zinc molybdenum oxide (Zn$_2$Mo$_3$O$_8$) (space group P6$_3$mc), temperature: 300, mass of: Zn, mass: 24.3 / Boltzmann equation in r²SCAN+U, with Zn's mass set to 24.3 / average lattice thermal conductivity at 300 K (BTE, r2SCAN+U) with the atomic mass of one element changed: 12.19 W/m·K / phonon thermal conductivity κ$_{ph}$ in the best heat-conducting direction at 300 K with the mass of one atomic species altered (Boltzmann transport, r2SCAN with a Hubbard U correction): 14.50 W/m·K / minimum over directions of the lattice thermal conductivity κ$_l$ at 300 K from r2SCAN+U Boltzmann transport with mass substitution on one element: 7.58 W/m·K / r²SCAN+U Boltzmann-transport phonon thermal conductivity anisotropy factor (maximum/minimum) at 300 K with one element's atomic mass altered: 1.91 / average isotopically pure lattice thermal conductivity at 300 K (BTE, r2SCAN+U, atomic mass of one element modified): 12.65 W/m·K / mean relative phonon linewidth at 300 K (BTE, r2SCAN+U, one element's mass changed): 1.15 %